First-principles data

## Br3 Li1 Sn1 [R3c, No. 161]
PBEsol results
unit cell volume (hexagonal axes, Z = 6): 849.3 Å³

## YZrAl [P4/nmm]
OFR2 results
unit cell volume (Z = 2): 146.3 Å³

## Bi1 I1 S1 [P3m1, No. 156]
r2SCAN+rVV10 results
unit cell volume (Z = 2): 196.0 Å³

## Ba1 Sb1 Te4 Zn1 [P-1, No. 2]
r²SCAN results
unit cell volume (Z = 2): 509.7 Å³